First-principles data

When the (1 0 -1) facet of BiScS3 [#11] (top layer S, then ScS) is calculated with r2SCAN+rVV10, the specific surface energy is 0.5 J/m².

When the (1 -3 1) facet of Hf2ON2 [#1] is calculated with DFT-r2SCAN, the specific surface energy is 1.5 J/m².

We ran r2SCAN+SOC on the (11-20) facet of InSnSb [#160] (6.3 Å film) and found that its specific surface energy is 0.3 J/m².

When the (0001) surface of V2C [P-3m1] is calculated with DFT-r2SCAN, the specific surface energy is 3.0 J/m².

When the (1 0 1) facet of PtCuGa4 [#123] (13.5 Å film) is calculated with SevenNet-l3i5 (machine-learned potential), the specific surface energy is 0.6 J/m².

When the (0 1 1) facet of Ti2AsH [#63] is calculated with DFT-r2SCAN, the specific surface energy is 1.4 J/m².

We ran DFT-r2SCAN on the (0 0 1) facet of ordered Mg2In2.5Ga0.5 [#2] (13.5 Å film) and found that its specific surface energy is 0.6 J/m².

When the (1 1 0) facet of Ta5SiSb2 [#140] is calculated with r2SCAN+rVV10, the specific surface energy is 1.7 J/m².

When the (0 0 1) facet of BaCdO2 [#62] is calculated with r2SCAN+rVV10, the specific surface energy is 1.1 J/m².

When the (211) surface of MgHgSn2P4 [I-4] is calculated with r2SCAN+rVV10, the specific surface energy is 0.8 J/m².

When the (2 0 -3) facet of Y4Hf5N10 [#12] is calculated with DFT-r2SCAN, the specific surface energy is 1.4 J/m².

When the (001) surface of MnAl2GeN4 [Pmn21] is calculated with DFT-r2SCAN (remark: may be polar), the specific surface energy is 2.1 J/m².

We ran DFT-r2SCAN on the (0001) facet of Ti2Ge [#194] and found that its specific surface energy is 1.8 J/m².

When the (1 1 1) facet of thortveitite (Sc2Si2O7) (top layer O, then ScO) is calculated with DFT-r2SCAN, the specific surface energy is 1.3 J/m².

When the (110) surface of MgGa2SiAs4 [I-4] is calculated with r2SCAN+rVV10, the specific surface energy is 1.0 J/m².

When the (1 0 0) facet of Ca2Pd2Au3 [#12] (13.4 Å film) is calculated with DFT (LDA) (remark: doubtful: it includes the strain energy of another functional's geometry), the specific surface energy is 1.3 J/m².

When the (10-11) facet of Sc4HfAl2 [#166] (8.2 Å film) is calculated with DFT-r2SCAN, the specific surface energy is 1.6 J/m².

We ran DFT-r2SCAN on the (001) surface of CuMg14AlO16 [Pmmm] (remark: may be polar) and found that its specific surface energy is 1.1 J/m².